NdYbS3 (Cmcm); r²SCAN; DOS at the Fermi level 0.16 per eV per atom
tetragonal As2CdCs2Sr (P-4m2, #115), rubidium replacing cesium, site fraction 1/8; r2SCAN+D3(BJ); substitution energy E_sub 0.10 eV
monoclinic Al2GaN3 (Cm, #8); r²SCAN; C44 123 GPa; C55 136 GPa; C66 117 GPa; C15 -19.3 GPa; C25 15.8 GPa; C35 14.6 GPa
tetragonal AgO8Te2Y (I-4, #82); r²SCAN; ω_max 811 cm^-1; zone-center wavenumber νLO of the highest longitudinal mode 807 cm^-1; phonon band center 338 cm^-1; Debye temperature ΘD based on the mean phonon frequency ⟨ω⟩ 648 K; maximum phonon gap width Δω_max 281 cm^-1; vibrational zero-point energy 62.8 meV/atom
orthorhombic NbS8VW2 (Pmm2, #25); r2SCAN+rVV10; C44 11.2 GPa; C55 79.6 GPa; C66 11.3 GPa
triclinic C18H4Cl4N4S4 (P-1, #2), under 0.5 GPa; mBEEF; computed minimum direct band gap 1.569 eV
tetragonal Cd2HgMgSe4 (I-42m, #121), mercury-on-cadmium antisite defect, under the most favorable growth conditions for the defect; r2SCAN+rVV10 with HSE06 band edges; formation energy for EF in the middle of the band gap 0.08 eV
La3Ni3Sb4 (I-43d); r²SCAN; computed Eg^SOC 0.00 eV
tetragonal Au5Ca2Sn (I4mm, #107); r²SCAN; intensity reflection coefficient at 450 nm 70 %; intensity reflection coefficient at 550 nm 72 %; intensity reflection coefficient at 633 nm 71 %; intensity reflection coefficient at 650 nm 70 %
orthorhombic GdKNiO3 (Cmcm, #63); r2SCAN+U; electron effective mass along the a axis 3.1 m_0; electron effective mass along the c axis 16 m_0; me* along b 39 m_0
Fr2HfTe3O12 (R-3m); r2SCAN shifted to the HSE06 gap; refractive index perpendicular to the c axis at 589 nm 1.92; index of refraction along c at a wavelength of 589 nm 1.96
trigonal BCo12Ir17Mn3 (P3m1, #156), (0001) facet, slab: large; r²SCAN; r2SCAN Ead(H2O) -0.66 eV
tetragonal B2MoNb2Ru5 (P4/mbm, #127); r²SCAN; interband part of Im ε(ω) at a photon energy of 3 eV 36; interband part of Im ε(ω) at a photon energy of 5 eV 14
monoclinic PRuS (P2_1/c, #14), phosphorus–sulfur anti-site defect pair, charge: 0; r²SCAN; antisite pair formation energy (nearby sites) -0.07 eV
trigonal TeTl2 (P-3m1, #164); HSE06; lowest optical-branch frequency at the BZ center (negative for an imaginary mode) 48.45 cm^-1
iridarsenite (As2Ir); HSE06 + SOC; undoped Seebeck coefficient along the best-conducting direction at 600 K 679 uV/K; undoped Seebeck coefficient along the best-conducting direction at 900 K 424 uV/K; intrinsic Seebeck coefficient along the second most conductive axis at 600 K 699 uV/K; intrinsic Seebeck coefficient along the second most conductive axis at 900 K 477 uV/K; intrinsic Seebeck coefficient along the least conductive principal axis at 600 K 515 uV/K; intrinsic Seebeck coefficient along the least conductive principal axis at 900 K 300 uV/K
monoclinic CrPdSe4 (C2/m, #12); r2SCAN+rVV10; mean Bader charge on palladium atoms 0.30 e; mean Bader charge on chromium atoms 1.21 e; mean Bader charge on selenium atoms -0.38 e
Ba5IrAg2 (C2/c), 193Ir Mössbauer spectrum; r²SCAN; isomer shift (IS) at the Ir site relative to Ir metal 3.19 mm/s
monoclinic C8H19AlCl2N2 (P2_1, #4); HSE06+D3; computed minimum direct band gap 5.456 eV
monoclinic Al4Au2Zr3 (C2/m, #12); r²SCAN; DOS at the Fermi level 0.45 per eV per atom
monoclinic F4TiTl (C2/c, #15); r2SCAN+U shifted to the HSE06 gap; refractive index extrapolated to infinite wavelength 1.72; optical permittivity ε_opt 2.96; refractive index at 589 nm 1.75; Δn (long-wavelength limit) 0.023; double refraction for 589 nm light 0.024; Abbe's number 35
tetragonal NiZn2 (P4/mmm, #123); r²SCAN; ε′(633 nm) -2.8; imaginary relative permittivity (2nk) at 633 nm 10
alpha-Bi2Mg3 (P-3m1, #164), oxygen replacing bismuth; DD-RSH-CAM; (0/+) defect level above the top of the valence band 0.18 eV; (0/+) defect level below the bottom of the conduction band 0.00 eV
LaIr2B2N (I4/mmm); r²SCAN; mean Bader charge on lanthanum atoms 1.76 e; mean Bader charge on iridium atoms -0.68 e; mean Bader charge on boron atoms 0.87 e; mean Bader charge on nitrogen atoms -2.13 e
monoclinic CeK3La2O6 (C2/m, #12); r2SCAN+U; net spin moment 0.08 μB per atom
tetragonal GaTa4Zn (P4/mcc, #124); r²SCAN; modulus of the zinc nuclear quadrupole coupling e²Qq/h 7.50 MHz; highest Zn NQR frequency 2.25 MHz; Vzz at the Ga nucleus 6.58 ×10²¹ V/m²; Ga quadrupolar asymmetry parameter ηQ 0.00; modulus of the gallium nuclear quadrupole coupling e²Qq/h 27.2 MHz; highest Ga NQR frequency 13.6 MHz
Cu2CdSn3S8 (P4332); r2SCAN+rVV10; K0 81 GPa
trigonal Eu3I8Pb (P3m1, #156); r2SCAN+rVV10; me* (DOS) 0.58 m_0; CB effective density of states at 300 K 1.1e+19 cm^-3; energy of the next same-spin conduction band above the lowest conduction band 0.79 eV; energy offset to the CBM of the other spin channel 0.00 eV; hole eff. mass 19 m_0; valence-band density-of-states effective mass 12 m_0
trigonal O6SnSrTe (P-31c, #163); r2SCAN shifted to the HSE06 gap; E_onset (direct absorption, α = 1/μm) 5.15 eV; computed onset–gap separation (E_onset − E_gap) 0.54 eV; E_onset (direct absorption, α = 10/μm) 5.64 eV; coefficient of direct absorption for 589 nm light 0.00 per μm; ideal PCE at 0.5 μm absorber thickness (direct transitions only) 0.0 %
monoclinic In3Ir5S12 (C2/c, #15), spin polarisation off; r2SCAN+rVV10; density 7.20 g/cm^3; atomisation energy per atom 4.65 eV/atom
Ca2MgAg4Zn3 (P-4m2); r²SCAN; DOS at the Fermi level 0.41 per eV per atom
Cu2Cd3Ge4S12 (I-4), S vacancy; the study of a defect in HSE06 (on r2SCAN's structures); donor ionisation energy EC − ED calculated with HSE06 1.73 eV; distance of the deepest anion-vacancy transition level from the closest band edge in HSE06 0.74 eV